Calculated properties

Crystal	Space group	Functional	DOS at EF [per eV per atom]
Bi4 La3 Sr1	P2/c	r2SCAN+rVV10	0.59
Sc3TiNi8	R3m	r²SCAN	0.82
Co5 Fe1 Sc6	Immm	r²SCAN	0.32
Al4 Co5 Si1	P4/mmm	r²SCAN	0.31